Calculated properties

PBE run on Cs2MnCl6 (space group Fm-3m) finished: conventional cell volume (Z = 4) = 1164 Å³, volume per atom = 32.34 Å³
r2SCAN+rVV10 run on C3Sb4 (space group P321) finished: unit cell volume = 1502 Å³, number of atoms in the cell = 70
SevenNet-0 (machine-learned potential) run on Nb8V (space group I4/mmm) finished: cell volume V = 321.4 Å³, number of formula units Z = 2
PBE run on KSrCoH6 (space group F-43m) finished: unit cell volume = 489.2 Å³, number of atoms in the cell = 36
HSE06 run on CGe8Si3 (space group P3m1) finished: volume of the conventional unit cell (Z = 1) = 242.6 Å³
SevenNet-0 (machine-learned potential) run on PdNi2AsTe (space group P21/m) finished: volume of the unit cell = 174.0 Å³, number of atoms in the cell = 10, volume per atom = 17.40 Å³
r2SCAN run on alpha-B (space group R-3m) finished: unit cell volume (hexagonal axes, 36 atoms) = 260.3 Å³
r2SCAN run on Mn4Al3Si5 (space group P4mm) finished: volume of the conventional unit cell = 142.0 Å³, number of formula units Z = 1